Se4 Te2 W3, ultrathin sheet by HSE06+D3(BJ)-ATM (remark: doubtful: it includes the strain energy of another functional's geometry) → enthalpy of mixing from the two-dimensional end members WTe₂ and WSe₂ of the same structure type 8.863 meV/atom